Simulation summary

Formula & Symmetry & Case & Functional & Result \\
\hline
Ba$_{2}$Ga$_{6}$O$_{11}$ & Pnnm & substitutional Si impurity at the Ga site, lattice site 8h, frac. coords 0.11 0.29 0.21, in the growth limit where the defect forms most readily & r²SCAN with HSE06 band edges & formation energy with the Fermi level at midgap -0.77 eV \\
orthorhombic Gd$_{3}$NbO$_{7}$(010)/pyrochlore Gd$_{2}$Ti$_{2}$O$_{7}$(100) interface & - & - & r²SCAN+rVV10 & work of separation per unit area 2.47 J m⁻²; shortest interatomic distance across the interface 1.87 Å; interface dipole potential 0.34 eV \\
MnGaAlSe$_{4}$ & I$\bar{4}$ & - & r²SCAN+rVV10 & B/G ratio 1.92; longitudinal sound velocity 3.95 km s⁻¹; sound velocity v$_{T}$ (shear mode) 2.19 km s⁻¹; Debye-averaged speed of sound 2.44 km s⁻¹; θ$_{D}$ 249 K; glass limit of κ$_{lat}$ 0.55 W/(m·K) \\
RbMgTlF$_{4}$ & I4mm & +2.4% (001) biaxial strain & r²SCAN+D4 & lowest zone-centre optic mode frequency (negative when imaginary) 49.17 1/cm; mean high-frequency relative permittivity 2.590; long-wavelength refractive index n$_{∞}$ averaged over polarisation directions 1.609; refractive index difference n$_{e}$ − n$_{o}$ -0.045 \\
YbFe$_{4}$Cm$_{3}$O$_{12}$ & Pm & - & r²SCAN+U & E$_{VBM}$ − E$_{VBM}$(opposite spin) 0.05 eV; conduction band edge splitting ΔE$_{c}$ between spin channels 2.18 eV \\
C$_{9}$H$_{12}$OS$_{5}$ & P$\bar{1}$ & - & r²SCAN+SOC & valence-band spin-splitting energy 0.00 meV; valence-band spin-splitting strength α$_{v}$ 0.00 eV Å; conduction-band spin splitting Δ$_{c}$ 0.00 meV; k-linear conduction-band spin-splitting coefficient 0.00 eV Å \\
Ca3Ir4Sn4 & I-43m & - & r2SCAN meta-GGA & elastic tensor component C$_{11}$ 135 GPa; elastic tensor component C$_{12}$ 99.0 GPa; elastic tensor component C$_{44}$ 38.5 GPa \\
Sc$_{3}$MgZn$_{8}$ & P3m1 & - & r2SCAN meta-GGA & magnesium electric field gradient (V$_{zz}$) -0.23 ×10²¹ V/m²; η$_{Q}$(Mg) 0.00; absolute value of eQV_zz/h at the magnesium nucleus 1.12 MHz; highest Mg NQR frequency 0.336 MHz \\
CuSc$_{6}$Se$_{3}$S$_{2}$ & C2/m & - & r2SCAN meta-GGA & copper electric field gradient (V$_{zz}$) 0.53 ×10²¹ V/m²; η$_{Q}$(Cu) 0.97; absolute value of eQV_zz/h at the copper nucleus 2.80 MHz; highest Cu NQR frequency 1.61 MHz; sulfur electric field gradient (V$_{zz}$) -0.17 ×10²¹ V/m²; η$_{Q}$(S) 0.83 \\
C15 ZrFe2 & Fd-3m & - & r2SCAN meta-GGA & zirconium phonon band centre 160 1/cm; iron phonon band centre 213 1/cm \\
Ba$_{6}$PN$_{2}$ & C2/m & - & r²SCAN+rVV10 & volume 39.3 Å^3/atom \\
Sr$_{3}$Lu$_{2}$O$_{6}$ & I4/mmm & holes & HSE06+SOC & maximum power factor divided by relaxation time at 900 K 60 ×10¹⁰ W/(m K² s) \\
Hf$_{2}$CoSb & P2$_{1}$/m & - & r2SCAN meta-GGA & magnitude of the Co spin magnetic moment with spin-orbit coupling 0.88 μ_B \\
Ba2AgGaSe5 & Cmc21 & - & r²SCAN+rVV10 & closest Ga–Se contact distance 2.37 Å; shortest Se–Se bond length 2.45 Å; closest Ag–Se contact distance 2.76 Å; closest Ba–Se contact distance 3.18 Å \\
HfGeO4 & P-421m & (100) surface, 9.2 Å film & HSE06 hybrid DFT & surface ionization energy 8.47 eV \\
Sc$_{3}$CoGa$_{5}$ & P$\bar{6}$2m & - & r2SCAN meta-GGA & interband ε$_{2}$ at 0.5 eV 48; interband ε$_{2}$ at 0.75 eV 35; interband ε$_{2}$ at 1 eV 27; interband ε$_{2}$ at 1.25 eV 21; interband ε$_{2}$ at 1.5 eV 19; interband ε$_{2}$ at 2 eV 29 \\